Computed values

When Ca2AlTaO6 (space group P21/c) is calculated with r²SCAN, the computed band gap E_g is 4.8 eV.
When the point defect Cl_O in Pr4Ga2O9 (space group P21/c) (4e site at (0.42, 0.0, 0.11), most favorable growth conditions for the defect) is calculated with r²SCAN with HSE06 band edges, the formation energy ΔE_f with the Fermi level at the center of the bandgap is 0.25 eV.
We ran r²SCAN on MgZn4S5 (space group P3m1) (at 600 K) and found that its phonon frequency at which cumulative κ_lat reaches 50% of the total is 51 cm^-1 and its phonon frequency at which cumulative κ_lat reaches 90% of the total is 116 cm^-1.
We ran r²SCAN shifted to the HSE06 gap on Ca3CdN (space group Pm-3m) and found that its absorption coefficient at 589 nm from direct transitions is 17 per μm and its maximum theoretical PV efficiency for a 0.5-micrometer-thick absorber (direct absorption only) is 12.5 %.